{"compound": "ZnS(110) covered by Y", "method": "DFT-r2SCAN", "interfacial energy [J/m^2]": -4.98}